{"compound": "Am5As2O10Cl", "space_group": "#12", "method": "DFT (r2SCAN)", "minimum As–O interatomic distance [Å]": 1.76, "minimum Am–O interatomic distance [Å]": 2.27, "minimum As–Cl interatomic distance [Å]": 3.23}
{"compound": "Cs2RuTe3O12", "space_group": "R-3m", "method": "hybrid DFT (HSE06)", "computed E_g [eV]": 2.13}
{"compound": "La3Al2Si4", "space_group": "#12", "method": "DFT (r2SCAN)", "5d-projected electron count per La site in the occupied bands": 2.3, "band center ε_5d − E_F of occupied La states [eV]": -2.37, "4f-projected electron count per La site in the occupied bands": 0.2, "band center ε_4f − E_F of occupied La states [eV]": -1.71, "3p-projected electron count per Al site in the occupied bands": 2.1, "band center ε_3p − E_F of occupied Al states [eV]": -3.44}
{"compound": "LaLuS2", "space_group": "#123", "method": "HISS", "volume [Å³ per atom]": 22.5}
{"compound": "MgZr2C", "space_group": "#160", "method": "MACE-MPA-0 (machine-learned potential)", "lowest optical-branch frequency at the BZ center (negative for an imaginary mode) [1/cm]": 73.94}
{"compound": "CeB6", "space_group": "#221", "method": "DFT (r2SCAN)", "E_hull [meV atom⁻¹]": 0.0, "cohesive energy per atom [eV per atom]": 6.46, "ρ [g/cm³]": 4.84, "measured": "density = 4.798 g/cm³ (X-ray density, nominal MB6, X-ray lattice constants)"}
{"compound": "LiNbCo2B8", "space_group": "#38", "method": "DFT (r2SCAN)", "ρ [g/cm³]": 5.15, "energy above the convex hull of competing phases [meV atom⁻¹]": 80, "cohesive energy per atom [eV per atom]": 5.90, "D(E_F) [per eV per atom]": 0.29}
{"compound": "AgZrO(AsO4)", "space_group": "#15", "method": "DFT (r2SCAN)", "ρ [g/cm³]": 5.24}
{"compound": "NbFe4Sn", "space_group": "#216", "method": "DFT (r2SCAN)", "magnetic moment at the Nb site [μ_B]": -0.99, "magnetic moment at the Fe site [μ_B]": 2.67}
{"compound": "ScAl3 (111) (Pm-3m)/GeSb2Te4 (0001) (R-3m) interface", "method": "r²SCAN+rVV10", "remark": "this method failed a lab check: work of separation", "work of separation per unit area [J m⁻²]": 0.69}
{"compound": "TiCoGa5", "space_group": "#123", "method": "DFT (r2SCAN)", "B_0 [GPa]": 122}
{"compound": "Na2AuAs", "space_group": "Cmcm", "method": "DFT (r2SCAN)", "volume [Å³ per atom]": 22.4}
{"compound": "Sr2VN3", "space_group": "#15", "system": "Si_{N} defect, 8f site at (0.22, 0.34, 0.37)", "method": "r²SCAN with HSE06 band edges", "E_ZPL (hole capture, initial charge -1) [eV]": 1.72, "lattice relaxation energy for hole capture by the -1 charge state [eV]": 0.38, "average phonon energy ⟨ħω⟩ for hole trapping at a defect of charge -1 [meV]": 63, "classical hole capture barrier from the configuration coordinate diagram (initial charge -1) [eV]": 1.20, "luminescence band maximum for radiative capture of a hole by the defect with charge -1 [eV]": 1.35, "PL FWHM (300 K, hole capture, initial charge -1) [eV]": 0.40}
{"compound": "CsYbGeTe3", "space_group": "Cmcm", "method": "r²SCAN+rVV10", "saturation magnetisation μ_0M_s [T]": 0.016, "spin polarization ratio at the Fermi level [%]": -81}
{"compound": "ordered Sn0.6Ge0.4", "space_group": "#5", "system": "Sb_{Sn} defect (site 1 of 6), 1 out of 18", "method": "DFT-LDA", "electronic density of states near the Fermi level (within about 0.4 eV) [states/eV per atom]": 0.157}
{"compound": "BiGa2AlSe6", "space_group": "C2/c", "system": "at 300 K", "method": "r²SCAN+rVV10", "median mean free path (MFP) of heat-conducting phonons [nm]": 15, "median group speed of heat-conducting phonon modes [km/s]": 1.2, "median relaxation time τ of the heat carriers [ps]": 12}
{"compound": "Ba2Co2ClF7", "space_group": "P21/m", "method": "r²SCAN+U", "Curie temperature [K]": 48, "molecular-field ordering temperature [K]": 101, "Curie-Weiss temperature θ_CW [K]": -104}
{"compound": "ordered MgSe0.75S0.25", "space_group": "#221", "method": "DFT (r2SCAN)", "static k value": 19.6}
{"compound": "BaTiSe3", "space_group": "P4mm", "method": "MACE-MPA-0 (machine-learned potential)", "lowest optical-branch frequency at the BZ center (negative for an imaginary mode) [1/cm]": -42.73}
{"compound": "tetragonal WSi2", "system": "Ru at infinite dilution", "method": "DFT (r2SCAN)", "remark": "it replaces W; with a chemical potential of -0.94 eV for the replaced atom", "solution energy relative to the elemental solute [eV]": -0.52}
{"compound": "Na2LaBiTe4", "space_group": "#10", "system": "Bi_{i}⁰ defect, 32 atoms per supercell, pure elements as reference", "method": "hybrid DFT (HSE06)", "remark": "doubtful: it includes the strain energy of another functional's geometry", "formation energy E_f [eV]": 2.29}
{"compound": "In8Ga2Sn", "space_group": "#12", "method": "DFT (r2SCAN)", "worst-axis resistivity scaling figure of merit ρ_0 × λ [×10⁻¹⁶ Ω m²]": 10.9}
{"compound": "Al7Sb5As2", "space_group": "#160", "system": "+1% (0001) biaxial strain", "method": "DFT (r2SCAN)", "electron effective mass m* [m_e]": 0.21}
{"compound": "MgV5O10", "space_group": "#1", "method": "r²SCAN+U", "computed smallest valence-to-conduction band separation at the same k-point [eV]": 0.76}
{"compound": "Ge3C", "space_group": "#156", "system": "-1.6% (10-10) biaxial strain", "method": "hybrid DFT (HSE06)", "computed E_g [eV]": 0.00}
{"compound": "CsSr2NpO5", "space_group": "Immm", "method": "r²SCAN+U", "E_hull [meV atom⁻¹]": 21, "ρ [g/cm³]": 6.28}
{"compound": "Cs3Cu2Cl7", "space_group": "#68", "method": "r²SCAN+rVV10", "m_e* (DOS) [m_e]": 13, "effective DOS N_c (T = 300 K) [per cm³]": 1.1e+21, "energy offset of the next same-spin conduction band [eV]": 0.00, "hole mass [m_e]": 1.4, "density-of-states mass m_d* for holes [m_e]": 1.9, "effective density of states in the valence band at 300 K [per cm³]": 6.4e+19}
{"compound": "Ca2RuZn3", "space_group": "#166", "method": "DFT (PBEsol)", "resistivity–mean free path product in the basal plane [10⁻¹⁶ Ω m²]": 22.24, "c-axis resistivity scaling figure of merit (ρ_0λ) [10⁻¹⁶ Ω m²]": 16.75, "ν_H": 0.305, "longitudinal wave velocity of the polycrystalline aggregate [km/s]": 4.658, "transverse wave speed c_T in a polycrystalline solid [km/s]": 2.465, "Θ_D (elastic) [K]": 312.3}
{"compound": "Nb3Ru", "space_group": "#63", "method": "DFT (r2SCAN)", "optical absorption per unit volume of a small spherical particle in water between 400 and 700 nm [μm²/μm³]": 9.9, "optical absorption per unit volume of a small spherical particle in water between 700 and 1350 nm [μm²/μm³]": 2.7}
{"compound": "CuHg2AlTe4", "space_group": "#31", "method": "r²SCAN + SOC", "remark": "The undoped crystal's own electrons and holes change the coefficient by 10 μV/K or more up to 10¹⁸ per cm³ at 600 K and up to 10¹⁹ at 900 K, and the second set's often at heavier doping and lower temperature too. Those values, of which some even have their sign reversed, hang on the gap, and on giving electrons and holes the same relaxation time. r2SCAN usually makes a gap too narrow. HSE06 gives these bands a gap of 0.80 eV", "intrinsic electrical conductivity divided by the relaxation time at 600 K [×10¹⁸ per Ω m s]": 0.075, "intrinsic electrical conductivity divided by the relaxation time at 900 K [×10¹⁸ per Ω m s]": 0.41}
{"compound": "Rb2Mn3Br8", "space_group": "#166", "method": "r²SCAN+U+rVV10", "saturation magnetisation μ_0M_s [T]": 0.41}
{"compound": "CsKSn2O3", "space_group": "#5", "method": "PBEsol+D3", "E_f [eV per atom]": -1.60}